We ran r2SCAN on TaPd15Sn4 (P4/mmm) and found that its permittivity at 633 nm (ε1) is -8.5 and its permittivity at 633 nm (ε2) is 35.
When VNiZn2 (P4/mmm) is calculated with r2SCAN, the permittivity at 633 nm (ε1) is 4.5 and the permittivity at 633 nm (ε2) is 23.
When La4O3N (Cmmm) is calculated with r2SCAN, the permittivity at 633 nm (ε1) is -4.1 and the permittivity at 633 nm (ε2) is 1.4.
When La2Sc2Si2O (I4/mmm) is calculated with r2SCAN, the permittivity at 633 nm (ε1) is 3.3 and the permittivity at 633 nm (ε2) is 15.
When CaZrPt2As2 (P63/mmc) is calculated with r2SCAN, the permittivity at 633 nm (ε1) is 7.8 and the permittivity at 633 nm (ε2) is 9.9.
When PdAg6Au5 (Immm) is calculated with r2SCAN, the permittivity at 633 nm (ε1) is -12 and the permittivity at 633 nm (ε2) is 6.5.
When K3CeSn2Se6 (C2/m) is calculated with r2SCAN+rVV10, the permittivity at 633 nm (ε1) is 8.5 and the permittivity at 633 nm (ε2) is 2.1.
We ran r2SCAN+U on iota-phase Ce7O12 and found that its permittivity at 633 nm (ε1) is 4.9 and its permittivity at 633 nm (ε2) is 0.17.